Formula	Space group	Theory	Result
cubic ordered Na0.25Li0.75Cl	Pm-3m	PET-OMat-S (machine-learned potential)	conventional cell volume (8 atoms) 150.4 Å³; volume per atom 18.80 Å³
tetragonal MnRh2Al3	P4/mmm	PET-OMat-S (machine-learned potential)	volume of the unit cell (Z = 1) 79.88 Å³
orthorhombic SrCaSi	Pnma	DFT (PBEsol)	unit cell volume (12 atoms) 351.9 Å³
cubic NaSrAs	F-43m	DFT (PBEsol)	unit cell volume (Z = 4) 364.0 Å³
tetragonal KRbRuO2Cl4	I-4m2	AM05	unit cell volume 460.9 Å³; number of atoms in the cell 18; volume per atom 25.61 Å³
orthorhombic Au4Li3	Immm	DFT (PBEsol)	unit cell volume 212.2 Å³; number of formula units Z 2; volume per atom 15.16 Å³
triclinic SrCaSnGeSe4	P1	hybrid DFT (HSE06)	unit cell volume 676.6 Å³; number of atoms in the cell 24
orthorhombic MoNiAg2Al6	Amm2	DFT (PBEsol)	volume of the conventional unit cell (Z = 2) 296.7 Å³; volume per atom 14.83 Å³
orthorhombic Ti2I5Br	Amm2	optB88-vdW	conventional cell volume 552.1 Å³; number of formula units Z 2
triclinic Na6Hf2O7	P-1	DFT (r2SCAN)	volume of the unit cell 193.2 Å³; number of atoms in the cell 15
trigonal Sc3C2I	P-3m1	SevenNet-0 (machine-learned potential)	unit cell volume (Z = 1) 100.3 Å³
alpha-Sn	Fd-3m	DFT (r2SCAN)	cell volume 282.3 Å³; number of atoms in the cell 8
cubic Ba2YbSbO6	Fm-3m	DFT (r2SCAN)	cell volume 588.4 Å³; number of atoms in the cell 40; volume per atom 14.71 Å³
Ba4I7Cl	Pm	DFT (LDA)	conventional cell volume (12 atoms) 443.3 Å³; volume per atom 36.94 Å³
monoclinic RhCo3Pt2	P2/m	DFT (r2SCAN)	unit cell volume (Z = 1) 79.52 Å³
monoclinic Li4SnSiS6	Cm	PET-OMat-S (machine-learned potential)	cell volume (24 atoms) 505.5 Å³